| Crystal | Symmetry | Case | Functional | Sommerfeld coefficient γ in r2SCAN, with any correction for spin-orbit coupling [mJ/(mol K²)] |
|---|---|---|---|---|
| S4 Sc3 | I4/mmm, No. 139 | - | r²SCAN with the coupling to phonons | 5.45 |
| Sc6 Se5 Si1 | C2/m, No. 12 | - | r²SCAN with the coupling to phonons | 18.89 |
| Nb1 Pd7 | C2/m, No. 12 | spin-orbit: if heavy | r²SCAN with the coupling to phonons | 14.57 |